First-principles data

| formula | symmetry | case | method | remark | result |
|---|---|---|---|---|---|
| BTON (BaTaO$_2$N) | Cc, no. 9 | - | r2SCAN | - | total magnetic moment per atom 0.0 μ_B/atom |
| W3MoS6Se2 | Cm | sheet, 1 layer | PBE+D3(BJ) | - | cleaving energy 0.6 J m-2 |
| CoGa$_5$Hf | I4/mmm, no. 139 | - | r2SCAN | - | total magnetic moment per atom 0.0 μ_B/atom |
| B1 lanthanum monophosphide | - | 8 GPa | PBE+rVV10L | without LO-TO splitting | highest phonon wavenumber at q = 0 (without LO–TO splitting) 196 cm^-1 |
| Be$_4$KN$_4$Y | I4/mcm, no. 140 | - | HSE06 | - | theoretical direct band gap 2.47 eV |
| lithium rhenate(VII) (LiReO$_4$) | P$\bar{4}$2$_1$m, no. 113 | - | r2SCAN | - | theoretical direct band gap 2.56 eV |
| BeZnS2 | P3m1 | +3% uniaxial strain along [0001], other dimensions held | PBEsol | - | theoretical direct band gap 2.818 eV |
| SrZn$_5$ | P6/mmm, no. 191 | - | PBEsol | - | electron-phonon resistivity at room temperature along the direction of highest conductivity 11.23 micro-ohm cm; maximum-to-minimum directional resistivity ratio 1.55; phonon-limited electrical resistivity at 77 K from the Ziman formula 2.80 micro-ohm cm; phonon-limited temperature coefficient of resistivity α (300 K) 0.35 % per K; Drude scattering time τ at room temperature 9.3 fs; unscreened plasma energy ħω_p calculated with the PBEsol functional 5.99 eV |
| rock-salt BaTe | Fm-3m | +2% biaxial strain in the (110) plane, other dimensions held | mBJ | - | hole conductivity effective mass (directional harmonic mean) 0.499 m₀ |
| Ca$_5$N$_{10}$Sr$_2$ | C2/m, no. 12 | - | r2SCAN | - | formation energy from the elements -0.7 eV per atom |
| NaLaNiRuO6 | Pc | - | r2SCAN+U | - | crystal density 5.99 g/cm^3; total DOS at the Fermi energy 0.39 per eV per atom |
| K2BeFeF6 | I4/mmm | - | r2SCAN+U | - | crystal density 3.62 g/cm^3; ΔE vs. competing phases 111 meV/atom |
| Ge$_2$SeTe | P6$_3$mc, no. 186 | - | r2SCAN+rVV10 | - | V/N 26 Å3/atom |
| AuCsNa$_2$S$_2$ | Pnnm, no. 58 | - | HSE06 | - | theoretical band gap E$_g$ 3.2 eV |
| AlInP$_2$ | P$\bar{4}$m2, no. 115 | - | PBE | - | V/N 23 Å3/atom |
| Al$_2$CoLi$_2$Si | P$\bar{3}$m1, no. 164 | - | r2SCAN | - | crystal density 3.49 g/cm^3; ΔE vs. competing phases 183 meV/atom; atomisation energy per atom 3.47 eV per atom; total DOS at the Fermi energy 0.26 per eV per atom |